First-principles data

calcium hexafluorotitanate [Fm-3m], F-site O, 1 in 24
functional: HSE06 hybrid DFT
calculated occupied-unoccupied gap: 2.841 eV
M_tot per cell: 1 μ_B
largest local magnetic moment (spin contribution): 0.763 μ_B

Sn2PtS2Se4 [P3m1], Bi substituting for S (next to 3 Pt), 1 in 8
functional: DFT-LDA
calculated occupied-unoccupied gap: 0.000 eV